Simulation summary

r²SCAN+U+rVV10 predicts that CrVF8 (space group P21/c) has a volume of the unit cell of 518.4 Å³ and a number of formula units Z of 4.
SevenNet-l3i5 (machine-learned potential) predicts that Cl6 Rh1 Sr1 (space group R$\bar{3}$m, no. 166) (remark: doubtful: it relaxed to a cell whose proportions differ from the given one's by over 8%) has a unit-cell volume (hexagonal axes) of 747.7 Å³ and a number of formula units Z of 3.
revTPSS gives B2 MgAg (space group Pm-3m) a cell volume V (Z = 1) of 35.64 Å³.
HSE06 predicts that Bi-IV (space group Cmce, no. 64) has a cell volume V (16 atoms) of 505.4 Å³.
r²SCAN gives Hf3 N3 Ti1 (space group R3m, no. 160) a unit cell volume (hexagonal axes) of 264.7 Å³ and a number of atoms in the cell of 21.
HSE06 predicts that Nb2 Pt1 (space group I4/mcm, no. 140) has a cell volume of 210.1 Å³, a number of formula units Z of 4 and a volume per atom of 17.51 Å³.
r²SCAN predicts that LaZr2Pb (space group Cmcm) has a cell volume (Z = 4) of 459.0 Å³ and a volume per atom of 28.69 Å³.
r²SCAN+rVV10 predicts that Cl6 K1 Rb2 Y1 (space group P2$_{1}$/c, no. 14) has a unit cell volume of 635.4 Å³ and a number of formula units Z of 2.